Simulation summary

formula	symmetry	functional	result
Sn10NiCo4	I4/mmm	DFT-PBE	unit cell volume 621.3 Å³; number of formula units Z 2; volume per atom 20.71 Å³
RhZr4Ge	I422	DFT-r2SCAN	unit cell volume 237.8 Å³; number of atoms in the cell 12
Au4Sc3Zr	I4mm	DFT-HSE06	unit cell volume (16 atoms) 323.8 Å³
InAl3P4	I-42m	GFN1-xTB (tight binding)	volume of the conventional unit cell 361.7 Å³; number of atoms in the cell 16